Computed values

erniggliite (Tl2SnAs2S6), holes by HSE06 with spin–orbit coupling -> highest power factor over relaxation time (300 K) 38 ×10¹⁰ W/(m K² s), highest power factor over relaxation time (600 K) 66 ×10¹⁰ W/(m K² s), highest power factor over relaxation time (900 K) 78 ×10¹⁰ W/(m K² s)
Cr2(PO4)I in P21/c, at 600 K by r²SCAN+U -> lattice thermal conductivity 1.4 W/(m K), isotopically pure lattice thermal conductivity 1.5 W/(m K), lattice thermal conductivity in 100 nm grains 1.3 W/(m K), lattice thermal diffusivity 0.60 mm²/s, isochoric heat capacity 2.40 MJ/(m³ K), heat capacity weighted anharmonic linewidth percent of frequency 4.3
monoclinic RbCu2AgTeSe in Cm by GGA-PBEsol -> static permittivity 8
orthorhombic LaPd4Cu in Cmmm by r2SCAN meta-GGA -> mean interband ε2 from 800 to 2500 nm 26